Computed values

[r2SCAN] Cu2CrGeO5 in P4/nmm, #129 (remark: another spin order may be lower): total spin moment per formula unit = 2.00 μB
[r2SCAN] Be2BPN4 in I-4, #82: total spin moment = 0.00 μB/formula unit
[r2SCAN+rVV10] cubic perovskite TlNiF3: magnetic moment per formula unit = 0.00 μB
[r2SCAN] RuP2O7 in P21, #4: net magnetic moment = 0.00 μB/formula unit
[r2SCAN] LiZr3N4 in Pm-3m, #221: net moment per formula unit = 0.00 μB
[r2SCAN] LiAsTe2 in Cc, #9: total magnetic moment per formula unit = 0.00 μB
[vdW-DF-cx] Mo2Os2N in P-6m2, #187: magnetic moment = 0.00 μB per formula unit
[r2SCAN] CoNi2Ga3 in P-3m1, #164: magnetic moment per formula unit = 0.00 μB